r2SCAN+rVV10 predicts that Pt2Ni9Ge (space group P4/mmm) has a total spin moment per formula unit of 6.13 μB.
r2SCAN gives LaCo2GeN (space group Cmcm) a total spin moment per formula unit of 0.00 μB.
r2SCAN gives Fe4SeTe3 (space group P-6m2) (remark: another spin order may be lower) a total spin moment per formula unit of 8.95 μB.
AM05 gives C15 LuFe2 a total spin moment per formula unit of 2.8 μB.
r2SCAN+SOC gives Ti4CoPt (space group P4/mmm) (remark: another spin order may be lower) a total spin moment per formula unit of 0.62 μB.
PBE predicts that ErNbInC (space group P63mc) (remark: another spin order may be lower) has a total spin moment per formula unit of 2.70 μB.
r2SCAN gives Ti2ReC (space group I4mm) a total spin moment per formula unit of 0.00 μB.
r2SCAN+rVV10 gives Rb2(NH2)Cl (space group Pmmn) a total spin moment per formula unit of 0.00 μB.
r2SCAN+U gives Ba2FeRuO6 (space group Fm-3m) a total spin moment per formula unit of 0.00 μB.
r2SCAN+rVV10 predicts that FrHf2N3 (space group P-3m1) has a total spin moment per formula unit of 0.00 μB.
LDA gives Zr2VS4Se2 (space group P3m1) (remark: another spin order may be lower) a total spin moment per formula unit of 0.79 μB.
r2SCAN predicts that RbNa3SnO3 (space group C2) has a total spin moment per formula unit of 0.00 μB.
HISS gives LiLa2FeO6 (space group R-3) (remark: not the ground state) a total spin moment per formula unit of 3.0 μB.
r2SCAN gives CuInHfS3 (space group Cmcm) a total spin moment per formula unit of 0.00 μB.
r2SCAN gives K3EuSb2O6 (space group P-3m1) a total spin moment per formula unit of 6.0 μB.
PBE gives MoN2 (space group P63/mmc) a total spin moment per formula unit of 0.00 μB.